Simulation summary

ScZr$_{2}$TiO (space group No. 123)
functional: r2SCAN with spin–orbit coupling
m$_{orb}$(Ti) for M ∥ c: -0.012 μB

Tl2MnF5·H2O (space group Cmcm)
functional: r2SCAN with spin–orbit coupling
m$_{orb}$(Mn) for M ∥ c: -0.026 μB
Mn orbital moment for magnetization along the b axis: -0.006 μB

BaPdIrO$_{6}$ (space group No. 149)
functional: r2SCAN with spin–orbit coupling
orbital moment μ$_{L}$ of Pd with magnetisation parallel to [1 $\bar{1}$ 0]: 0.008 μB

Fe3Ge (space group Pm-3n)
functional: r2SCAN with spin–orbit coupling
Fe orbital magnetic moment (spin quantization axis along a): 0.058 μB
Ge orbital magnetic moment (spin quantization axis along a): 0.004 μB